Calculated properties

DFT-PBEsol predicts that tantalum metal in Im-3m has a cell volume V (2 atoms) of 35.21 Å³.
DFT-r2SCAN predicts that YLi2SbO in P4/mmm has a cell volume V (Z = 1) of 85.65 Å³.
DFT-r2SCAN gives CoMo2 in I4/mcm a cell volume V of 165.9 Å³, a number of atoms in the cell of 12 and a volume per atom of 13.83 Å³.
DFT (LDA) gives Zn2Cd2MgO5 in I-4m2 a cell volume V of 258.8 Å³ and a number of formula units Z of 2.
DFT-HSE06 gives PdTiSi in Pnma a cell volume V (12 atoms) of 174.8 Å³.
DFT-HSE06 predicts that NiCoB2 in Amm2 has a cell volume V of 61.17 Å³ and a number of atoms in the cell of 8.
DFT-r2SCAN predicts that AlGaIn2Se6 in P-6m2 has a cell volume V of 245.9 Å³, a number of formula units Z of 1 and a volume per atom of 24.59 Å³.
r²SCAN+rVV10 predicts that Sc2MgTe4 in P-3m1 has a cell volume V (7 atoms) of 202.2 Å³ and a volume per atom of 28.89 Å³.
DFT-r2SCAN predicts that Zn2Mg4La in P42/mnm has a cell volume V (14 atoms) of 315.1 Å³.
DFT-r2SCAN gives PdNiAs in P-62m a cell volume V (Z = 3) of 124.0 Å³ and a volume per atom of 13.78 Å³.
DFT-HSE06 gives kesterite-type copper zinc tin sulfide a cell volume V of 322.6 Å³ and a number of formula units Z of 2.
revTPSS gives cerium monosilicide in Pnma a cell volume V of 181.9 Å³, a number of atoms in the cell of 8 and a volume per atom of 22.74 Å³.
BEEF-vdW predicts that Zn2MgTe3 in P-4m2 has a cell volume V of 381.2 Å³ and a number of formula units Z of 2.
SevenNet-0 (machine-learned potential) predicts that MnHf3N in Cmcm (remark: doubtful: it relaxed to a cell whose proportions differ from the given one's by over 8%) has a cell volume V (20 atoms) of 316.1 Å³.
DFT-r2SCAN gives Bi2Tl2Ca in Cmcm (remark: doubtful: it relaxed to a cell whose proportions differ from the given one's by over 8%) a cell volume V (20 atoms) of 635.4 Å³.
DFT-r2SCAN predicts that KPH2 in Imm2 has a cell volume V of 162.3 Å³ and a number of atoms in the cell of 8.
DFT-r2SCAN gives RhGeO4 in Cmmm a cell volume V of 119.4 Å³ and a number of formula units Z of 2.
PET-MAD-S 1.6 (machine-learned potential) predicts that W3Nb in Ama2 has a cell volume V (Z = 4) of 266.9 Å³.
DFT-r2SCAN gives Bi2Ca2O7 in P3121 a cell volume V (Z = 6) of 929.9 Å³ and a volume per atom of 14.09 Å³.
DFT-PBEsol predicts that Y4InGaN6 in P2/m has a cell volume V of 158.2 Å³ and a number of formula units Z of 1.
DFT-PBEsol gives Rh6WMo in P-6m2 a cell volume V (8 atoms) of 110.6 Å³ and a volume per atom of 13.82 Å³.
SCAN predicts that SnPb2MgSe4 in P2/m has a cell volume V (8 atoms) of 211.6 Å³.
DFT-PBE gives Cu3Au-type Pt3Sc a cell volume V (Z = 1) of 64.24 Å³.
DFT-r2SCAN predicts that lanthanum yttrium oxide in Ibca has a cell volume V of 1330 Å³, a number of formula units Z of 16 and a volume per atom of 16.62 Å³.
DFT-HSE06 predicts that IrLaBa2O6 in C2/m has a cell volume V of 312.4 Å³ and a number of atoms in the cell of 20.
r²SCAN+rVV10 predicts that Ba2ZnSe3 in Pnma has a cell volume V (Z = 4) of 709.2 Å³.
DFT-r2SCAN predicts that Ga2Al4N3As3 in Cm has a cell volume V (24 atoms) of 384.1 Å³.
DFT-PBE predicts that Ca2YTe3 in P63/mcm has a cell volume V of 382.2 Å³ and a number of formula units Z of 2.
DFT-r2SCAN gives ZnBa3O in Pnma a cell volume V of 642.8 Å³ and a number of formula units Z of 4.
DFT-PBE gives SrCaCl4 in R-3m a cell volume V (hexagonal axes, 18 atoms) of 491.2 Å³.
PET-OMat-S (machine-learned potential) gives NiPtCo in I4mm a cell volume V of 75.56 Å³ and a number of atoms in the cell of 6.
MACE-MPA-0 (machine-learned potential) gives PtPdCo2Si3Ge in Pm a cell volume V of 109.6 Å³, a number of formula units Z of 1 and a volume per atom of 13.70 Å³.